PET-OMAD-S (machine-learned potential) gives K2Be2AsP (P-6m2) a unit cell volume of 127.4 Å³ and a number of formula units Z of 1. PBE predicts that InN (indium nitride) (F4̄3m) has a unit cell volume of 131.0 Å³ and a number of atoms in the cell of 8. MACE-MPA-0 (machine-learned potential) predicts that RhAg (Cmmm) has a unit cell volume of 64.38 Å³ and a number of atoms in the cell of 4. PET-OMat-S (machine-learned potential) predicts that tetragonal BaO2 (I4/mmm) has a unit cell volume (Z = 2) of 103.6 Å³. r2SCAN gives PaCoP (P-3m1) a unit cell volume (6 atoms) of 98.70 Å³. r2SCAN gives MgZn2(AsO4)2 (P21/c) a unit cell volume (Z = 2) of 342.7 Å³. PET-OMAD-S (machine-learned potential) gives YSc₂AlN₄ (Cm) a unit cell volume (16 atoms) of 181.4 Å³. PBEsol gives Al2GeSiO7 (Cm) a unit cell volume (22 atoms) of 231.4 Å³.